{"formula": "AsMgPSi", "sg": "I212121", "xc": "AM05", "unit cell volume [Å³]": 359.2, "number of formula units Z": 4}
{"formula": "LaBi2O4Cl", "sg": "P4/mmm", "xc": "PET-OMat-S (machine-learned potential)", "unit cell volume [Å³]": 147.2, "number of atoms in the cell": 8}
{"formula": "Br4Ca3F4Sr", "sg": "P4mm", "xc": "vdW-DF3-opt2", "conventional cell volume (12 atoms) [Å³]": 240.1}
{"formula": "Zr3SnO7", "sg": "P21", "xc": "r2SCAN meta-GGA", "unit-cell volume (Z = 2) [Å³]": 324.5}
{"formula": "Ac3LiO9Ru2", "sg": "P-3m1", "xc": "r2SCAN meta-GGA", "unit cell volume (Z = 1) [Å³]": 189.0, "volume per atom [Å³]": 12.60}
{"formula": "OSeV", "sg": "C2/m", "xc": "r2SCAN+rVV10", "unit cell volume (Z = 48) [Å³]": 2280, "volume per atom [Å³]": 15.83}
{"formula": "Al6P5As", "sg": "P-4m2", "xc": "DFT (PBEsol)", "cell volume (12 atoms) [Å³]": 250.3, "volume per atom [Å³]": 20.86}
{"formula": "Hf2CoCuGe2", "sg": "P3m1", "xc": "r2SCAN meta-GGA", "volume of the unit cell (6 atoms) [Å³]": 93.90}
{"formula": "Nb2CrRh", "sg": "P4/mmm", "xc": "r2SCAN meta-GGA", "volume of the conventional unit cell [Å³]": 61.08, "number of atoms in the cell": 4}
{"formula": "Br3ClCs2Pd", "sg": "Amm2", "xc": "DFT (PBEsol)", "unit cell volume [Å³]": 552.0, "number of formula units Z": 2}
{"formula": "MoSi2-type Al2Fe", "sg": "I4/mmm", "xc": "DFT (PBEsol)", "volume of the unit cell [Å³]": 74.81, "number of atoms in the cell": 6}
{"formula": "WRh2Pt6", "sg": "P42/mnm", "xc": "r2SCAN meta-GGA", "unit cell volume [Å³]": 268.4, "number of formula units Z": 2}
{"formula": "Ca2As", "sg": "Cmcm", "xc": "r2SCAN+rVV10", "cell volume V [Å³]": 337.8, "number of formula units Z": 4}
{"formula": "Si2Sn", "sg": "I4/mmm", "xc": "optB86b-vdW", "volume of the conventional unit cell (Z = 2) [Å³]": 117.5}
{"formula": "GeNi4Si3Ti4", "sg": "P-43m", "xc": "DFT (PBEsol)", "unit cell volume [Å³]": 169.6, "number of formula units Z": 1, "volume per atom [Å³]": 14.13}
{"formula": "PbSnP2", "sg": "R3m", "xc": "PBE+D3(BJ)", "cell volume V (hexagonal axes, Z = 3) [Å³]": 366.0}
{"formula": "Cl4Cu2FK", "sg": "P-1", "xc": "r2SCAN+rVV10", "unit cell volume [Å³]": 656.3, "number of atoms in the cell": 32}
{"formula": "GaIrSrZn", "sg": "R3m", "xc": "r2SCAN meta-GGA", "cell volume V (hexagonal axes, Z = 3) [Å³]": 267.8}
{"formula": "PtSn4", "sg": "Ccce", "xc": "DFT (PBEsol)", "unit cell volume [Å³]": 468.8, "number of formula units Z": 4, "volume per atom [Å³]": 23.44}
{"formula": "AsGa5P2Sb2", "sg": "I-4m2", "xc": "PET-OMat-S (machine-learned potential)", "conventional cell volume [Å³]": 498.4, "number of atoms in the cell": 20}
{"formula": "C2NbZr", "sg": "R-3m", "xc": "DFT (PBE)", "unit cell volume (hexagonal axes) [Å³]": 145.0, "number of atoms in the cell": 12}
{"formula": "GaTa3", "sg": "P4/mmm", "xc": "HISS", "unit cell volume (4 atoms) [Å³]": 68.14, "volume per atom [Å³]": 17.03}
{"formula": "As2BeCdRb2", "sg": "P-4m2", "xc": "DFT (PBEsol)", "volume of the unit cell (6 atoms) [Å³]": 156.4}
{"formula": "Al8Ti", "sg": "I4/mmm", "xc": "MS2", "unit cell volume [Å³]": 291.1, "number of formula units Z": 2}